Calculated properties

According to r²SCAN+rVV10, amorphous indium tin zirconium oxide (In0.77Sn0.18Zr0.05O1.615) (remark: a learned potential made the glass) has a vibrational entropy at 300 K of 2.63 k_B per atom and a zero-point energy of 61.9 meV per atom.
According to r2SCAN meta-GGA, La2GaAl (space group Amm2) has an energy above hull (E_hull) of 21 meV per atom, an E_coh of 4.13 eV atom⁻¹, an electronic density of states at the Fermi level N(E_F) of 0.70 per eV per atom, an unrenormalized Sommerfeld coefficient γ_0 of 6.64 mJ/(mol K²) and a mass density of 5.39 g/cc.
At the a learned potential, harmonic, on a structure that the potential relaxed and DFT didn't level, hexagonal hafnium aluminum boride Hf2AlB6 (space group P6/mmm, no. 191) shows a first phononic band gap edge ratio from a machine-learned interatomic potential (upper/lower, 1 when there is no gap) of 1.1, a vibrational zero-point energy calculated with a machine learning force field of 90.4 meV per atom and a MLIP vibrational entropy S_vib at 298 K of 121.5 J/(mol K).
At the r2SCAN meta-GGA level, tetragonal Pd12In3Bi intermetallic (space group P4/mmm, no. 123) shows an energy above hull (E_hull) of 19 meV per atom, an E_coh of 4.09 eV atom⁻¹, an electronic density of states at the Fermi level N(E_F) of 0.62 per eV per atom, an unrenormalized Sommerfeld coefficient γ_0 of 23.2 mJ/(mol K²), a mass density of 11.67 g/cc and a spin-orbit-corrected formation energy per atom of -0.411 eV atom⁻¹.
According to PBEsol+DMFT, B2 CoAl (space group Pm-3m) (+2.4% shear strain between [110] and [001]) has a Sommerfeld parameter γ of 2.136 mJ/(mol K²).
According to PBEsol+DMFT, BeCu4S5 (space group R3m) (+1% biaxial strain in the (11-20) plane, other dimensions held) has a Sommerfeld parameter γ of 14.98 mJ/(mol K²).
According to r²SCAN+rVV10, LiBa2GaS4 (space group P21/m) has a vibrational contribution to the entropy at 50 K of 35.2 J/(mol K), a vibrational contribution to the entropy at 100 K of 96.0 J/(mol K), a vibrational contribution to the entropy at 200 K of 195.2 J/(mol K), a vibrational contribution to the entropy at 298 K of 265.6 J/(mol K), a vibrational contribution to the entropy at 600 K of 398.4 J/(mol K) and a vibrational contribution to the entropy at 1000 K of 498.4 J/(mol K).
At the r2SCAN meta-GGA level, Pt12InSn3 (space group P4/mmm) shows an energy above hull (E_hull) of 0.0 meV per atom, an E_coh of 5.43 eV atom⁻¹, an electronic density of states at the Fermi level N(E_F) of 0.39 per eV per atom, an unrenormalized Sommerfeld coefficient γ_0 of 14.6 mJ/(mol K²), a mass density of 17.94 g/cc and a spin-orbit-corrected formation energy per atom of -0.375 eV atom⁻¹.
At the r2SCAN meta-GGA level, tetragonal CaRuSn4 intermetallic (space group I4/mcm, no. 140) shows an energy above hull (E_hull) of 57 meV per atom, an E_coh of 3.87 eV atom⁻¹, an electronic density of states at the Fermi level N(E_F) of 0.30 per eV per atom, an unrenormalized Sommerfeld coefficient γ_0 of 4.32 mJ/(mol K²), a mass density of 6.97 g/cc and a spin-orbit-corrected formation energy per atom of -0.300 eV atom⁻¹.
At the r2SCAN meta-GGA level, tetragonal CaPd2SiP (space group I4mm, no. 107) shows an energy above hull (E_hull) of 26 meV per atom, an E_coh of 4.58 eV atom⁻¹, an electronic density of states at the Fermi level N(E_F) of 0.38 per eV per atom, an unrenormalized Sommerfeld coefficient γ_0 of 4.50 mJ/(mol K²) and a mass density of 6.13 g/cc.
At the r²SCAN+rVV10 level, La3BiN (space group P63/mmc) shows an energy above hull (E_hull) of 19 meV per atom, an E_coh of 5.20 eV atom⁻¹, an electronic density of states at the Fermi level N(E_F) of 0.64 per eV per atom, an unrenormalized Sommerfeld coefficient γ_0 of 7.60 mJ/(mol K²), a mass density of 8.02 g/cc and a spin-orbit-corrected formation energy per atom of -1.182 eV atom⁻¹.
At the r2SCAN meta-GGA level, Ba2PdPt4Ga3 (space group P-4m2) shows an energy above hull (E_hull) of 95 meV per atom, an E_coh of 4.72 eV atom⁻¹, an electronic density of states at the Fermi level N(E_F) of 0.42 per eV per atom, an unrenormalized Sommerfeld coefficient γ_0 of 9.8 mJ/(mol K²), a mass density of 10.9 g/cc and a spin-orbit-corrected formation energy per atom of -0.747 eV atom⁻¹.
According to r2SCAN meta-GGA, rhombohedral Zr2CBi (space group R3m, no. 160) has an energy above hull (E_hull) of 26 meV per atom, an E_coh of 6.06 eV atom⁻¹, an electronic density of states at the Fermi level N(E_F) of 0.42 per eV per atom, an unrenormalized Sommerfeld coefficient γ_0 of 4.00 mJ/(mol K²), a mass density of 8.92 g/cc and a spin-orbit-corrected formation energy per atom of -0.721 eV atom⁻¹.
At the r²SCAN+U level, monoclinic cesium plutonium vanadium fluoride Cs2PuV3F12 (space group C2/m, no. 12) shows an energy above hull (E_hull) of 34 meV per atom, an electronic density of states at the Fermi level N(E_F) of 0.41 per eV per atom, an unrenormalized Sommerfeld coefficient γ_0 of 17.3 mJ/(mol K²), a mass density of 4.92 g/cc and a density of states at the Fermi energy including spin-orbit interaction of 0.40 per eV per atom.
At the r2SCAN meta-GGA level, tetragonal lanthanum manganese copper silicide LaMnCuSi2 (space group I-4m2, no. 119) shows an energy above hull (E_hull) of 22 meV per atom, an E_coh of 4.68 eV atom⁻¹, an electronic density of states at the Fermi level N(E_F) of 0.42 per eV per atom, an unrenormalized Sommerfeld coefficient γ_0 of 4.90 mJ/(mol K²) and a mass density of 5.83 g/cc.
At the r2SCAN meta-GGA level, Zn-alloyed Ni3Sb (Zn site fraction 3/6 on the Sb sublattice) shows a volume change relative to the constituent elements of -13.92 %, a formation energy (E_form) of -0.0967 eV/atom and an energy relative to competing phases of 0.0305 eV/atom.
According to r2SCAN meta-GGA, orthorhombic magnesium vanadium oxide Mg3V2O8 (space group Cmce, no. 64) has a V(300 K) of 11.14 Å3/atom, a mass density at 300 K of 3.47 g/cc, a static-lattice bulk modulus of 120 GPa, a K(T = 0 K) of 117 GPa, a K(T = 300 K) of 115 GPa and a Cp at 300 K of 235 J/(mol K). In experiments on it, the density is 3.473 g/cm³ (orthorhombic, calculated from X-ray cell).
At the r²SCAN, harmonic, at constant volume level, monoclinic barium tungsten oxide BaW2O6 (space group C2/m, no. 12) (element: Ba) shows a harmonic vibrational heat capacity at 298 K calculated with r2SCAN of 169.2 J/(mol K).
At the r²SCAN+rVV10 level, tetragonal rubidium indium telluride RbInTe2 (space group I4/mcm, no. 140) shows a vibrational contribution to the entropy at 50 K of 41.6 J/(mol K), a vibrational contribution to the entropy at 100 K of 92.0 J/(mol K), a vibrational contribution to the entropy at 200 K of 155.2 J/(mol K), a vibrational contribution to the entropy at 298 K of 193.6 J/(mol K), a vibrational contribution to the entropy at 600 K of 262.8 J/(mol K) and a vibrational contribution to the entropy at 1000 K of 313.6 J/(mol K).
At the r2SCAN meta-GGA level, orthorhombic Pd2GeSb (space group Pmc2_1, no. 26) shows an energy above hull (E_hull) of 73 meV per atom, an E_coh of 4.01 eV atom⁻¹, an electronic density of states at the Fermi level N(E_F) of 0.41 per eV per atom, an unrenormalized Sommerfeld coefficient γ_0 of 3.84 mJ/(mol K²), a mass density of 9.13 g/cc and a spin-orbit-corrected formation energy per atom of -0.351 eV atom⁻¹.
According to r2SCAN meta-GGA, orthorhombic calcium lanthanum copper germanide CaLaCuGe3 (space group Fmmm, no. 69) has an energy above hull (E_hull) of 2 meV per atom, an E_coh of 4.30 eV atom⁻¹, an electronic density of states at the Fermi level N(E_F) of 0.39 per eV per atom, an unrenormalized Sommerfeld coefficient γ_0 of 5.58 mJ/(mol K²) and a mass density of 5.78 g/cc.
According to PBEsol+DMFT, a (001) film of ZrTiSn intermetallic (≈8-Å-thick layer, indices in the ordered crystal's lattice basis) has a Sommerfeld parameter γ of 15.888 mJ/(mol K²).
At the PBEsol+DMFT level, monoclinic RhNiSi3Ge (space group Cm, no. 8) shows a Sommerfeld parameter γ of 3.750 mJ/(mol K²).
At the r2SCAN meta-GGA level, orthorhombic zirconium cobalt germanide ZrCoGe3 (space group Pbcm, no. 57) shows an energy above hull (E_hull) of 24 meV per atom, an E_coh of 4.81 eV atom⁻¹, an electronic density of states at the Fermi level N(E_F) of 0.43 per eV per atom, an unrenormalized Sommerfeld coefficient γ_0 of 5.05 mJ/(mol K²) and a mass density of 7.53 g/cc.